- Zr₃Cu₄Zn₄ (Immm, no. 71): r2SCAN meta-GGA DOS at E_F 0.57 per eV per atom